According to r2SCAN, SrTa3O8 (Amm2) has a total magnetic moment of 0.00 μB per formula unit.